DFT results

Crystal  Symmetry  System  Theory  Result
ZnCoFe4O8  F-43m  T = 300 K  r2SCAN+U  frequency below which heat is carried (50%) 60 cm-1; frequency below which heat is carried (90%) 135 cm-1
MoCoGe  -  (001)-oriented film, thickness ≈ 14 Å, indices referred to the ordered cell, Hf substituted for the outermost Mo  DFT (PBEsol)  net magnetic moment 0.08 μB/atom